- NSe2 in P1: r²SCAN+rVV10 (remark: without LO-TO splitting) maximum zone-center phonon frequency (no LO-TO splitting) 2391 1/cm